[r2SCAN+rVV10] orthorhombic strontium platinum oxide SrPtO₃ (Pnma): unit cell volume (Z = 4) = 273.6 Å³
[r2SCAN] Hf2AuNi (Amm2): unit cell volume = 144.5 Å³, number of atoms in the cell = 8
[LDA] orthorhombic barium hafnium selenide BaHfSe₃ (Amm2): unit cell volume (Z = 2) = 269.4 Å³
[MACE-MPA-0 (machine-learned potential)] orthorhombic cadmium hafnium oxide Cd₂HfO₄ (Pbam): unit cell volume (Z = 2) = 190.3 Å³
[r2SCAN+rVV10] trigonal SbS (P3̄m1): unit cell volume = 307.8 Å³, number of formula units Z = 6
[PET-OMat-S (machine-learned potential)] rock-salt LaN (Fm-3m): unit cell volume (Z = 4) = 149.6 Å³
[revPBE] trigonal ruthenium molybdenum nitride RuMoN₂ (P3̄m1): unit cell volume (4 atoms) = 40.57 Å³
[r2SCAN] Ta4Mo3Ir (Pmmm): unit cell volume (8 atoms) = 131.8 Å³
[r2SCAN+U] monoclinic manganese vanadium oxide MnV₂O₅ (C2/c): unit cell volume = 339.2 Å³, number of formula units Z = 4, volume per atom = 10.60 Å³
[PBEsol] monoclinic BeGePSb (Cc): unit cell volume (16 atoms) = 331.5 Å³, volume per atom = 20.72 Å³
[r2SCAN+SOC] RhPd (P3m1): unit cell volume (Z = 2) = 57.35 Å³, volume per atom = 14.34 Å³
[r2SCAN] rhombohedral Na₆O(O₂)₂ (R3m): unit cell volume (hexagonal axes, 33 atoms) = 428.3 Å³, volume per atom = 12.98 Å³
[optB86b-vdW] trigonal strontium cadmium antimonide SrCd₂Sb₂ (P3̄m1): unit cell volume = 151.3 Å³, number of formula units Z = 1
[PET-OMat-S (machine-learned potential)] trigonal titanium tantalum nitride TiTaN₂ (P3̄m1): unit cell volume (4 atoms) = 41.93 Å³
[r2SCAN] trigonal Ca(BrO₃)₂ (P3̄): unit cell volume = 144.3 Å³, number of formula units Z = 1
[rev-vdW-DF2] monoclinic Hf₃Se₄Te₂ (C2/m): unit cell volume = 482.8 Å³, number of formula units Z = 2, volume per atom = 26.82 Å³